DFT results

We ran r2SCAN on amorphous Al23Si14.1O62.8 (remark: a learned potential made the glass) and found that its DC dielectric constant is 6.453.
We ran r2SCAN on IrNiTa [P63/mmc] and found that its ρλ product along the least favorable axis is 38.9 ×10⁻¹⁶ Ω m².
We ran r²SCAN+rVV10 shifted to the HSE06 gap on C5H6O4 [P-1] and found that its zero-frequency electronic refractive index is 1.66, its electronic contribution to the dielectric constant is 2.76, its n(589 nm) is 1.69, its zero-frequency electronic birefringence Δn(0) is 0.284, its optical birefringence at 589 nm is 0.324 and its Abbe number V_d is 31.
We ran r2SCAN on LiMgVO4 [Cmcm] and found that its mean Bader charge on lithium atoms is 0.90 e, its mean Bader charge on magnesium atoms is 1.77 e, its mean Bader charge on vanadium atoms is 2.26 e and its mean Bader charge on oxygen atoms is -1.23 e.
When Zn5Y2Si [Cmcm] is calculated with r2SCAN, the imaginary dielectric function ε_2 (interband only) at 3 eV is 16 and the imaginary dielectric function ε_2 (interband only) at 5 eV is 8.6.
When P6322 BaAl2O4(10-10) grown on Fd-3m Si(111), fit 2 is calculated with r²SCAN+rVV10 with HSE06 band edges, the band offset VBM(BaAl2O4) − VBM(Si) is -2.42 eV and the band offset CBM(BaAl2O4) − CBM(Si) is 2.10 eV.
When C5H14AsNO4 [P21] is calculated with r²SCAN+rVV10, the enthalpy of formation is -0.5 eV atom⁻¹.
We ran HSE06 on TlK3Rb2Br6 [C2/m] and found that its computed direct gap E_g^dir is 4.81 eV, its computed E_gap with SO coupling is 4.48 eV and its computed min. direct gap (incl. SOC) is 4.48 eV.
We ran r2SCAN on the (11-22) Be2Hf surface [P6/mmm] and found that its surface formation energy is 2.3 J/m².
When the (10-11) Zn17La2 surface [R-3m] (outermost layer LaZn2, subsurface 2 Zn) is calculated with r2SCAN, the WF is 3.5 eV.
We ran LDA on SnHgSe [Cmme] ((001) in-plane biaxial strain of +1%) and found that its electronic DOS in a window of about ±0.2 eV centered on the Fermi energy is 0.128 states/eV per atom, its E_strained − E_unstrained is 2.106 meV atom⁻¹ and its mean in-plane stress σ_∥ (positive = tensile) is 1.324 GPa.
When the (310) WZr4N4 surface [I4/m] is calculated with r2SCAN, the WF is 2.6 eV.
We ran r2SCAN on Ca2ZrSnO6 [R3] and found that its single-crystal elastic constant C11 is 298 GPa, its single-crystal elastic constant C12 is 131 GPa, its single-crystal elastic constant C13 is 104 GPa, its single-crystal elastic constant C33 is 203 GPa, its single-crystal elastic constant C44 is 86.9 GPa and its single-crystal elastic constant C14 is -3.1 GPa.
We ran r²SCAN with HSE06 band edges on N on In's site in InAlN2 [I-42d] and found that its number of unpaired electrons in the +1 charge state is 1, its number of unpaired electrons in the 0 charge state is 0.00 and its number of unpaired electrons in the -1 charge state is 1.
We ran r2SCAN on Zr2Sb [Pnma] and found that its CIELAB lightness L* is 75, its a* is 0.00, its b* (CIELAB color) is 2 and its chroma in the CIE L*a*b* colour space is 2.
We ran r2SCAN on MgCu2Ga4 [C2/m] and found that its average atomic basin volume of magnesium from Bader analysis is 6.7 Å³, its average atomic basin volume of copper from Bader analysis is 14.3 Å³ and its average atomic basin volume of gallium from Bader analysis is 18.9 Å³.